Simulation summary

According to PET-MAD-S 1.6+D3(BJ) (machine-learned potential), K2Sn3Te5 (C2/m) has a unit cell volume (Z = 2) of 714.8 Å³.
At the GGA-PBEsol level, Ga4As3P (Cm) shows a cell volume of 351.8 Å³ and a number of formula units Z of 2.